{"compound": "Ag₃As₂O₈Sc", "space_group": "C2/m", "system": "holes", "method": "r2SCAN + spin-orbit coupling", "remark": "The undoped crystal's own electrons and holes change the coefficient by 10 μV/K or more up to 10¹⁸ per cm³ at 900 K, and the second set's often at heavier doping and lower temperature too. Those values hang on the gap, and on giving electrons and holes the same relaxation time. r2SCAN usually makes a gap too narrow. HSE06 gives these bands a gap of 2.61 eV; The holes are so heavy that they may hop rather than move in bands, which the calculation assumes", "thermopower S with 1e+18 carriers/cm³ at 900 K [μV/K]": 723, "thermopower S with 1e+19 carriers/cm³ at 900 K [μV/K]": 604, "thermopower S with 1e+20 carriers/cm³ at 900 K [μV/K]": 406, "thermopower S with 1e+21 carriers/cm³ at 900 K [μV/K]": 202}
{"compound": "hexagonal copper(II) sulphide", "system": "electrons", "method": "HSE06 + spin-orbit coupling", "thermopower S with 1e+18 carriers/cm³ at 900 K [μV/K]": 15, "thermopower S with 1e+19 carriers/cm³ at 900 K [μV/K]": 15, "thermopower S with 1e+20 carriers/cm³ at 900 K [μV/K]": 16, "thermopower S with 1e+21 carriers/cm³ at 900 K [μV/K]": 19}
{"compound": "NaCl-type gallium mononitride", "system": "holes", "method": "r2SCAN + spin-orbit coupling", "remark": "The undoped crystal's own electrons and holes change the coefficient by 10 μV/K or more up to 10¹⁸ per cm³ at 900 K, and the second set's often at heavier doping and lower temperature too. Those values hang on the gap, and on giving electrons and holes the same relaxation time. r2SCAN usually makes a gap too narrow. HSE06 gives these bands a gap of 1.90 eV", "thermopower S with 1e+18 carriers/cm³ at 900 K [μV/K]": 735, "thermopower S with 1e+19 carriers/cm³ at 900 K [μV/K]": 666, "thermopower S with 1e+20 carriers/cm³ at 900 K [μV/K]": 469, "thermopower S with 1e+21 carriers/cm³ at 900 K [μV/K]": 274}
{"compound": "Cs₂F₆RbY", "space_group": "Fm3̄m", "system": "electrons", "method": "r2SCAN + spin-orbit coupling", "thermopower S with 1e+18 carriers/cm³ at 900 K [μV/K]": -543, "thermopower S with 1e+19 carriers/cm³ at 900 K [μV/K]": -346, "thermopower S with 1e+20 carriers/cm³ at 900 K [μV/K]": -163}